Computed values

HfLu2O5 (space group C2/c) by PBE => total magnetic moment 0.00 μB/formula unit
BNb2S2 (space group R-3m) by r2SCAN+rVV10 => total magnetic moment 0.00 μB/formula unit
GeIr3Mn2 (space group P63/mmc) by PBEsol (remark: not the ground state) => total magnetic moment 8.39 μB/formula unit
O2SrTl (space group Cmmm) by r2SCAN => total magnetic moment 0.00 μB/formula unit
KMoO6Os (space group P312) by PBEsol (remark: another spin order may be lower) => total magnetic moment 1.33 μB/formula unit
CsO8V3 (space group P21/m) by r2SCAN => total magnetic moment 0.00 μB/formula unit
Cl8CsInPu2 (space group P2/m) by r2SCAN+U => total magnetic moment 0.00 μB/formula unit
CrCsTe2 (space group R-3m) by PBEsol (remark: other calculations of this phase find no net moment) => total magnetic moment 3.0 μB/formula unit